First-principles data

r2SCAN+rVV10 with HSE06 band edges gives the Td-WTe2/1L-arsenene junction (remark: this method failed a lab check: a barrier's change between two contacts, against spectra) an n-type SBH of 1.175 eV and a p-type SBH of 0.929 eV. r2SCAN with HSE06 band edges predicts that the Y3Si5/Si(001) interface, with segregated Hf (remark: this method failed a lab check: a barrier's change on adding atoms) has an n-type SBH of 0.259 eV and a p-type SBH of 0.860 eV.